Computed values

## K2UTaO6 (Fm-3m)
r²SCAN+U results
me*: 2.30 mₑ

## monoclinic Rb2PdPu3O12 (rubidium palladium plutonium oxide) (C2/m, #12)
r²SCAN results
density of states at the Fermi level with spin-orbit coupling: 0.06 per eV per atom

## CaBeF4 (I41/amd)
r²SCAN results
V/N: 12.0 Å³ per atom

## hexagonal WMnP2 (tungsten manganese phosphide) (P63/mmc, #194)
r²SCAN+SOC results
magnetocrystalline anisotropy constant: 4.93 MJ/m³
E_MCA: 1.7 meV per magnetic atom

## monoclinic AlB2Ga2P5(010) (Cm, #8), 7.1 Å slab
r²SCAN results
VBM depth below vacuum: 5.63 eV

## rhombohedral RbRuF6 (rubidium ruthenium fluoride) (R-3m, #166)
r²SCAN results
shear modulus of elasticity: 8.4 GPa
modulus of elasticity in tension: 22.0 GPa
Poisson ratio (ν): 0.31
crystal density: 3.85 g cm⁻³
bulk modulus B: 19.1 GPa
AU: 2.2

## xanthiosite (Ni3(AsO4)2) (P21/c), double counting: following, bands: r2scan, kelvin: 600
r²SCAN+DMFT at 600 K results
fractional character of one magnetic ion type at the poorer band-gap edge from DMFT: 0.00 %

## orthorhombic AsCl5 (Pmmn, #59)
r²SCAN+rVV10 results
energy above the hull (EAH): 20 meV per atom
cohesion energy: 2.26 eV/atom
crystal density: 2.55 g cm⁻³